Computed values

VB [Pnma] by PET-MAD-S 1.6 (machine-learned potential) -> volume of the conventional unit cell (Z = 4) 72.09 Å³, volume per atom 9.011 Å³
Ta4SnC2Se [P-6m2] by r2SCAN meta-GGA -> volume of the conventional unit cell 122.4 Å³, number of formula units Z 1, volume per atom 15.30 Å³
CaNi2P2 [I4/mmm] by DFT-LDA -> volume of the conventional unit cell (Z = 2) 134.0 Å³
CuGa3P2Se2 [P-4m2] by PET-OMAD-S (machine-learned potential) -> volume of the conventional unit cell 166.0 Å³, number of formula units Z 1, volume per atom 20.76 Å³